ML GeS supported on Al(110)
functional: r2SCAN+rVV10
remark: the sheet didn't stay whole
unrelaxed work of separation W_sep: 1.68 J m-2
interlayer spacing at the contact: 2.25 angstrom
WF of the contact: 4.13 eV
ΔE_vac on adding the sheet: 0.0458 eV

Sr3Ta2O7 in I4/mmm
functional: HSE06
calculated electronic band gap: 0.00 eV